DFT results

1. MgTi36InSi16N18 (space group Amm2): r2SCAN meta-GGA mean atomic volume 12.4 Å^3/atom
2. In2Si (space group I4/mcm): HSEsol mean atomic volume 22.2 Å^3/atom